{"compound": "PaSb2", "space_group": "P4/nmm", "method": "r2SCAN+rVV10", "ΔE_hull [meV per atom]": 0.0, "cohesive energy per atom [eV/atom]": 4.78, "electronic DOS g(EF) [per eV per atom]": 0.78, "bare electronic specific heat coefficient γ [mJ/(mol K²)]": 5.52, "density [g/cm3]": 9.72, "SOC-corrected formation energy [eV/atom]": -0.665}
{"compound": "Co₂Ir₂Rh", "space_group": "P4/n", "system": "superlattice period 2 + 2", "method": "PBEsol+DMFT", "electronic specific-heat coefficient γ [mJ/(mol K²)]": 41.230}
{"compound": "Mn₃Pt", "space_group": "P4̄m2", "method": "r2SCAN meta-GGA", "heat capacity Cp at 300 K [J/(mol K)]": 97.6, "specific heat (300 K) [J/g·K]": 0.271, "electronic contribution to the heat capacity [J/(mol K)]": 1.6}
{"compound": "B19 TiPt", "method": "r2SCAN meta-GGA", "ΔE_hull [meV per atom]": 7, "electronic DOS g(EF) [per eV per atom]": 0.75, "bare electronic specific heat coefficient γ [mJ/(mol K²)]": 3.56, "density [g/cm3]": 13.04, "SOC-corrected formation energy [eV/atom]": -0.994}
{"compound": "Ti₄C₂O", "space_group": "C2/m", "system": "(001) face, film thickness 9.2 Å", "method": "PBEsol+DMFT", "electronic specific-heat coefficient γ [mJ/(mol K²)]": 16.590}
{"compound": "TiPt₃Al₅", "space_group": "Imm2", "method": "PBEsol+DMFT", "electronic specific-heat coefficient γ [mJ/(mol K²)]": 13.851}
{"compound": "Ca2Ir3PtGa4", "space_group": "P-4m2", "method": "r2SCAN meta-GGA", "ΔE_hull [meV per atom]": 3, "cohesive energy per atom [eV/atom]": 5.00, "electronic DOS g(EF) [per eV per atom]": 0.35, "bare electronic specific heat coefficient γ [mJ/(mol K²)]": 8.3, "density [g/cm3]": 10.32, "SOC-corrected formation energy [eV/atom]": -0.716}
{"compound": "NiAuIn₄", "space_group": "P4/mmm", "method": "PBEsol+DMFT", "electronic specific-heat coefficient γ [mJ/(mol K²)]": 5.274}
{"compound": "Sr₂PtSbO₆", "space_group": "C2/m", "method": "r2SCAN meta-GGA", "heat capacity at constant volume (50 K) [J/(mol K)]": 40, "heat capacity at constant volume (100 K) [J/(mol K)]": 95, "heat capacity at constant volume (200 K) [J/(mol K)]": 163, "heat capacity at constant volume (298 K) [J/(mol K)]": 198, "heat capacity at constant volume (600 K) [J/(mol K)]": 233, "heat capacity at constant volume (1000 K) [J/(mol K)]": 243}
{"compound": "ScZrGa", "space_group": "P63/mmc", "method": "r2SCAN meta-GGA", "ΔE_hull [meV per atom]": 38, "cohesive energy per atom [eV/atom]": 4.68, "electronic DOS g(EF) [per eV per atom]": 0.45, "bare electronic specific heat coefficient γ [mJ/(mol K²)]": 3.21, "density [g/cm3]": 5.64}
{"compound": "Sr₆IrAu", "space_group": "C2/m", "method": "r2SCAN+rVV10", "ΔE_hull [meV per atom]": 29, "cohesive energy per atom [eV/atom]": 3.16, "electronic DOS g(EF) [per eV per atom]": 0.67, "bare electronic specific heat coefficient γ [mJ/(mol K²)]": 12.56, "density [g/cm3]": 4.42, "SOC-corrected formation energy [eV/atom]": -0.259}
{"compound": "SnHf₂SiO₈", "space_group": "Immm", "method": "PET-OMAD-S (machine-learned potential)", "minimum optical phonon frequency ω_min at the Γ point (imaginary modes negative) [cm^-1]": 49.77, "linear CTE α_avg (300 K) [×10⁻⁶ K⁻¹]": 4.349, "average Grüneisen parameter at 300 K": 1.025, "Cp at 300 K [J/(mol K)]": 221.2, "entropy (298.15 K) [J/(mol K)]": 208.6}
{"compound": "ordered Mg₂In₀.₅Ga₀.₅", "space_group": "P4/mmm", "method": "r2SCAN meta-GGA", "ΔE_hull [meV per atom]": 61, "cohesive energy per atom [eV/atom]": 2.10, "electronic DOS g(EF) [per eV per atom]": 0.42, "bare electronic specific heat coefficient γ [mJ/(mol K²)]": 2.94, "density [g/cm3]": 3.23}
{"compound": "wurtz-kesterite Li₂ZnGeSe₄", "method": "r2SCAN meta-GGA", "heat capacity at constant volume (50 K) [J/(mol K)]": 60.0, "heat capacity at constant volume (100 K) [J/(mol K)]": 113.6, "heat capacity at constant volume (200 K) [J/(mol K)]": 165.6, "heat capacity at constant volume (298 K) [J/(mol K)]": 182.4, "heat capacity at constant volume (600 K) [J/(mol K)]": 195.2, "heat capacity at constant volume (1000 K) [J/(mol K)]": 197.6}
{"compound": "Heusler Co2FeGe", "space_group": "Fm-3m", "method": "r2SCAN, harmonic", "ratio of upper to lower edge energy of the lowest-energy phonon gap with the r2SCAN meta-GGA (taken as 1 if gapless)": 1, "r2SCAN ZPE [meV per atom]": 39.2, "r2SCAN vibrational entropy at 298 K [J/(mol K)]": 106.4}
{"compound": "Cr4P3", "space_group": "Cmcm", "method": "r2SCAN meta-GGA", "ΔE_hull [meV per atom]": 1, "cohesive energy per atom [eV/atom]": 3.94, "electronic DOS g(EF) [per eV per atom]": 0.51, "bare electronic specific heat coefficient γ [mJ/(mol K²)]": 8.40, "density [g/cm3]": 5.24}
{"compound": "Mg₃SnN", "space_group": "Pm3̄m", "method": "r2SCAN meta-GGA", "ΔE_hull [meV per atom]": 91, "cohesive energy per atom [eV/atom]": 3.12, "electronic DOS g(EF) [per eV per atom]": 0.58, "bare electronic specific heat coefficient γ [mJ/(mol K²)]": 6.85, "density [g/cm3]": 4.12, "SOC-corrected formation energy [eV/atom]": -0.490}
{"compound": "Mg₁₅Ga", "space_group": "P6̄m2", "method": "r2SCAN meta-GGA", "ΔE_hull [meV per atom]": 18, "cohesive energy per atom [eV/atom]": 1.79, "electronic DOS g(EF) [per eV per atom]": 0.36, "bare electronic specific heat coefficient γ [mJ/(mol K²)]": 13.6, "density [g/cm3]": 2.05}
{"compound": "Y₅Ru₂Bi", "space_group": "I4/mcm", "method": "r2SCAN meta-GGA", "ΔE_hull [meV per atom]": 23, "cohesive energy per atom [eV/atom]": 4.95, "electronic DOS g(EF) [per eV per atom]": 0.87, "bare electronic specific heat coefficient γ [mJ/(mol K²)]": 16.40, "density [g/cm3]": 6.88, "SOC-corrected formation energy [eV/atom]": -0.502}
{"compound": "CdBe₂Se₃", "space_group": "Fdd2", "method": "r2SCAN meta-GGA", "heat capacity at constant volume (50 K) [J/(mol K)]": 36.6, "heat capacity at constant volume (100 K) [J/(mol K)]": 74.4, "heat capacity at constant volume (200 K) [J/(mol K)]": 113.4, "heat capacity at constant volume (298 K) [J/(mol K)]": 129.6, "heat capacity at constant volume (600 K) [J/(mol K)]": 144.0, "heat capacity at constant volume (1000 K) [J/(mol K)]": 147.6}
{"compound": "W₅Co", "space_group": "Cmmm", "method": "PBEsol+DMFT", "electronic specific-heat coefficient γ [mJ/(mol K²)]": 41.046}
{"compound": "La₆RuGa₃", "space_group": "P2₁/c", "method": "r2SCAN meta-GGA", "ΔE_hull [meV per atom]": 101, "cohesive energy per atom [eV/atom]": 4.27, "electronic DOS g(EF) [per eV per atom]": 0.72, "bare electronic specific heat coefficient γ [mJ/(mol K²)]": 17.0, "density [g/cm3]": 6.62}
{"compound": "CrRh6Ru", "space_group": "P4/mmm", "method": "PBEsol+DMFT", "electronic specific-heat coefficient γ [mJ/(mol K²)]": 51.792}
{"compound": "HfTi₃O₅", "space_group": "C2/m", "method": "PET-OMat, harmonic, on a structure that the potential relaxed and DFT didn't", "upper edge divided by lower edge of the lowest-frequency gap in the phonon spectrum computed with a machine-learning force field (1 without a gap)": 1, "zero-point vibrational energy (ZPVE) from a machine-learning interatomic potential [meV per atom]": 63.0, "vibrational entropy at 298 K from a machine-learning potential [J/(mol K)]": 170.1}